Computed values

baddeleyite-type HfO2, Ti_Hf-N_O pair by PBE0 => metastable (2+/+) level relative to the valence band maximum 2.31 eV
Si2N2O (Cmc21, orthorhombic), F_O-Al_Si pair by r2SCAN => metastable (0/-) level relative to the valence band maximum 4.85 eV, metastable (-/2-) level relative to the valence band maximum 3.49 eV
monoclinic Ga2O3, N_O-N_O pair by HSE06 => metastable (2+/+) level relative to the valence band maximum 2.48 eV, metastable (2+/+) level's depth below the conduction band minimum 1.71 eV, metastable (+/0) level relative to the valence band maximum 1.27 eV, metastable (+/0) level's depth below the conduction band minimum 2.91 eV, metastable (-/2-) level relative to the valence band maximum 3.04 eV, metastable (-/2-) level's depth below the conduction band minimum 1.14 eV
GaN, F_i-As_N pair by r2SCAN (remark: As_N–F_i can rearrange into a lower defect; the host may rearrange around As_N–F_i(+3)) => metastable (3+/2+) level relative to the valence band maximum 0.40 eV
m-ZrO2, Nb_Zr-C_O pair by HSE06 => metastable (+/0) level relative to the valence band maximum 2.93 eV, metastable (+/0) level's depth below the conduction band minimum 2.27 eV, metastable (0/-) level relative to the valence band maximum 2.44 eV, metastable (0/-) level's depth below the conduction band minimum 2.77 eV
4H-SiC (P63mc), interstitial N next to interstitial O by HSE06 (remark: N_i–O_i can rearrange into a lower defect; the host may rearrange around N_i–O_i(+1)) => metastable (+/0) level relative to the valence band maximum 1.93 eV, metastable (+/0) level's depth below the conduction band minimum 1.21 eV
C-type Y2O3, V_O-Ge_Y pair by PBE0 => metastable (+/0) level relative to the valence band maximum 4.70 eV, metastable (0/-) level relative to the valence band maximum 4.70 eV
alpha-quartz SiO2 (P3221), C on Si's site next to a vacancy of O by r2SCAN (remark: C_Si–v_O(0) may not be converged; C_Si–v_O(0) has rearranged away from the named sites) => metastable (+/0) level relative to the valence band maximum 2.49 eV
ordered Hf0.5Zr0.5O2 (Pc, monoclinic), Y_Zr-Sc_Hf pair, modeled as an ordered alloy by r2SCAN => metastable (0/-) level relative to the valence band maximum 0.09 eV, metastable (-/2-) level relative to the valence band maximum 0.30 eV
zircon-type HfSiO4, V_Si-P_Si pair by HSE06 (remark: P_Si–v_Si can rearrange into a lower defect) => metastable (0/-) level relative to the valence band maximum 3.25 eV, metastable (0/-) level's depth below the conduction band minimum 3.99 eV, metastable (-/2-) level relative to the valence band maximum 2.49 eV, metastable (-/2-) level's depth below the conduction band minimum 4.75 eV